First-principles data

N3Ta2V [P-6, #174] was studied in DFT (PBEsol), where its volume of the conventional unit cell (Z = 1) equals 63.12 Å³.